NaCuRe2O8 in C2/m / r2SCAN shifted to the HSE06 gap / RI (long-wavelength limit): 2.15 / high-frequency dielectric constant: 4.61 / RI at 589 nm: 2.51 / long-wavelength birefringence: 0.448 / 589 nm birefringence: 0.961 / energy at which direct absorption first reaches 1 per micrometre: 2.21 eV
TiAl2Ca3Si3O13F2 in P-1, no. 2 / r2SCAN with independent particles and HSE06's gap, at 589 nm / birefringence at 589 nm (if below the direct band gap): 0.065 / refractive index n at 589 nm (below the direct band gap): 1.76
Ga3Mg6Si2Ge in C2, no. 5, biaxial ε_∥ = -0.8%, (001) plane / HSE06 / mean atomic volume: 19.3 Å^3/atom
cubic TiN(100) on orthorhombic perovskite NaMgF3(001) / r2SCAN+rVV10 / shortest interatomic distance across the interface: 2.05 angstrom / interfacial dipole: 0.215 eV
La2Au2As3 in C2/m / r2SCAN / ⟨V_Bader⟩(La): 21.9 Å3 / ⟨V_Bader⟩(Au): 24.5 Å3 / ⟨V_Bader⟩(As): 25.5 Å3
GaCo2Nb2Sb in I-42d, no. 122, at T = 300 K / r2SCAN / cutoff frequency for 50% of the phonon heat transport in 100 nm grains: 117 cm^-1 / cutoff frequency for 90% of the phonon heat transport in 100 nm grains: 196 cm^-1
Y2Sc2CBi2 in I4/mmm, no. 139 / r2SCAN (remark: metallic, and in good metals electrons carry most of the heat) / B/G: 1.77 / longitudinal speed of sound: 4.32 km s⁻¹ / shear wave velocity: 2.45 km s⁻¹ / Debye-averaged speed of sound: 2.73 km s⁻¹ / T_Debye: 283 K / glass limit of κ_lat: 0.62 W/(m·K)
Fe4Pd5Pt in P4/mmm / r2SCAN / magnetization M: 1.46 μB per atom
ordered Hf0.5Ti0.5O2(110) slab in I41md, no. 109, terminated by 2 O over HfTi, from the bulk band edges / r2SCAN / VBM depth below vacuum: 7.64 eV
La4ZnSi3 in Pmm2 / r2SCAN (remark: metallic, and in good metals electrons carry most of the heat) / B/G: 1.66 / longitudinal speed of sound: 4.50 km s⁻¹ / shear wave velocity: 2.60 km s⁻¹ / Debye-averaged speed of sound: 2.88 km s⁻¹ / T_Debye: 288 K / glass limit of κ_lat: 0.61 W/(m·K)
VF3Cl in Pm-3m, no. 221 / PBEsol / ΔE_f: -1.87 eV per atom
AlZnRh2 in Pmma, no. 51 / r2SCAN / ΔE_f: -0.86 eV per atom
AlFeTi in Cmcm, no. 63 / r2SCAN / D_calc: 5.04 g/cm^3 / E_compound − E_competing phases: 20 meV atom⁻¹ / atomization energy per atom: 4.66 eV per atom / electronic density of states at the Fermi level N(E_F): 0.62 per eV per atom
hexagonal BN(0001)/orthorhombic ThS2(100) interface, lattice match 2 / r2SCAN+rVV10 with HSE06 band edges / valence band offset (BN relative to ThS2): 0.202 eV / conduction band offset (BN relative to ThS2): 4.07 eV
Ba7Sb4O in C2/m, no. 12 / r2SCAN+rVV10 / closest Ba–O contact distance: 2.41 angstrom / closest Ba–Sb contact distance: 3.34 angstrom
Rh4Mn3Nb in P4/mmm, no. 123 / r2SCAN / ΔE_f: -0.53 eV per atom
MnFr2F5 in P4/mmm, no. 123 / r2SCAN+U / ab-plane effective electron mass: 7.2 m₀
CrScY2S6 in P21/c, no. 14 / r2SCAN shifted to the HSE06 gap / calculated blueshift of the absorption onset from the bandgap: 0.07 eV / energy at which direct absorption first reaches 10 per micrometre: 2.61 eV / direct absorption coefficient at 589 nm: 0.00 per μm / ideal solar conversion efficiency of a 0.5 micron thick PV cell without phonon-assisted absorption: 18.1 %
OsCaBaO6 in P312, no. 149 / r2SCAN / ⟨V_Bader⟩(Ba): 26.6 Å3 / ⟨V_Bader⟩(Ca): 11.8 Å3 / ⟨V_Bader⟩(Os): 8.8 Å3 / ⟨V_Bader⟩(O): 16.6 Å3
IrO2(110)/single-layer PtSe2 contact / r2SCAN+rVV10 / W_ad (unrelaxed): 1.08 J/m² / vertical separation d_z at the interface: 1.61 angstrom / work function Φ of the contact: 6.05 eV / vacuum level shift on adding the 2D layer: -1.19 eV
SrLaPt in Pmmn / r2SCAN+rVV10 / exfoliation energy normalised by in-plane area: 42.6 meV Å⁻² / E_exf: 181 meV atom⁻¹ / monolayer density of states at the Fermi level: 0.61 per eV per atom / monolayer work function: 2.35 eV / monolayer thickness excluding van der Waals radii: 6.42 angstrom
Mg2SrBaF8 in I-4, no. 82, electron transport / HSE06 with spin–orbit coupling / Seebeck coefficient S at T = 900 K and doping concentration 1e+18 cm⁻³: -554 μV/K / Seebeck coefficient S at T = 900 K and doping concentration 1e+19 cm⁻³: -357 μV/K / Seebeck coefficient S at T = 900 K and doping concentration 1e+20 cm⁻³: -172 μV/K
magnesium perchlorate (Mg(ClO4)2) in P21/c, no. 14, (011) face, terminated by O over half a layer of O, Cl and 2 O, from the bulk band edges / HSE06 / VBM depth below vacuum: 10.58 eV
Zn2Sr2O2TeSe in P3m1, no. 156 / r2SCAN / phonon contribution to the Helmholtz free energy (T = 50 K): 35 meV atom⁻¹ / phonon contribution to the Helmholtz free energy (T = 100 K): 31 meV atom⁻¹ / phonon contribution to the Helmholtz free energy (T = 200 K): 11 meV atom⁻¹ / phonon contribution to the Helmholtz free energy (T = 298 K): -18 meV atom⁻¹ / phonon contribution to the Helmholtz free energy (T = 600 K): -152 meV atom⁻¹ / phonon contribution to the Helmholtz free energy (T = 1000 K): -387 meV atom⁻¹